Calculated properties

ScTaOs2 intermetallic (No. 225) by DFT (r2SCAN) -> ρ 15.68 g/cm³, E_compound − E_competing phases -92 meV/atom, E_coh per atom 7.66 eV per atom, Fermi-level density of states 0.09 per eV per atom